First-principles data

Q: What does GGA-PBEsol give for Ag3 Hg1 Ti4 Zr4 in #107?
A: The computed band gap is 0.00 eV.

Q: What does rSCAN give for Pb2CoNbO6 in Fm-3m?
A: The formation energy is -1.84 eV/atom.

Task: estimate the r²SCAN result for Sc7Rh2Te2 in Imm2.
Answer: mean Bader basin volume (Sc) 13.7 Å³, mean Bader basin volume (Rh) 36.8 Å³ and mean Bader basin volume (Te) 36.3 Å³

Q: What does r²SCAN give for a (101̄2)-oriented surface of delta-U₂Ti?
A: The surface energy is 2.27 J/m2.

Q: What does r²SCAN give for Ag1 Hf2 Ni2 in #127?
A: The states at Fermi level with spin-orbit coupling is 0.59 per eV per atom.

Q: What does r²SCAN give for As1 P1 Se2 Y4 in #10?
A: The states at the Fermi level per eV per atom of its element (Y 4d) is 0.58, the states at the Fermi level per eV per atom of its element (As 4s) is 0.003, the states at the Fermi level per eV per atom of its element (As 4p) is 0.077, the states at the Fermi level per eV per atom of its element (P 3p) is 0.063 and the states at the Fermi level per eV per atom of its element (Se 4p) is 0.077.

Task: estimate the r2SCAN+rVV10 result for the (101) surface of YBiTe in Pnma.
Answer: surface energy 0.79 J/m2

Task: estimate the r2SCAN with spin–orbit coupling result for ordered AgGaSe₁.₅S₀.₅ in #5 (remark: The undoped crystal's own electrons and holes change the coefficient by 10 μV/K or more up to 10¹⁸ per cm³ at 900 K, and the second set's often at heavier doping and lower temperature too. Those values hang on the gap, and on giving electrons and holes the same relaxation time. r2SCAN usually makes a gap too narrow. HSE06 gives these bands a gap of 1.61 eV).
Answer: undoped Seebeck coefficient with scattering by density of states (600 K) -868 μV/K and undoped Seebeck coefficient with scattering by density of states (900 K) -563 μV/K

Task: estimate the PBEsol on HSE06 bands with spin–orbit coupling result for holes in chalcopyrite CuBSe2 in I-42d.
Answer: drift mobility at 300 K (a) 680 cm²/(V s) and drift mobility at 300 K (c) 1000 cm²/(V s)

Q: What does r²SCAN give for Ag4 Cu2 Sr3 in #12?
A: The reflectance (450 nm) is 58 %, the reflectance (550 nm) is 63 %, the reflectance (633 nm) is 58 % and the reflectance (650 nm) is 58 %.

Task: estimate the r2SCAN+rVV10 result for F1 N1 Sn2 Sr6 in #225.
Answer: energy above hull 0.0 meV/atom, cohesive energy 3.81 eV/atom, density 4.72 g/cm³ and formation energy with spin-orbit coupling -1.384 eV/atom

Q: What does HSE give for Ag2 F5 O1 P1 in #44 (remark: doubtful: two programs disagree under PBEsol)?
A: The lattice constant a is 6.101 Å and the lattice constant c is 6.347 Å.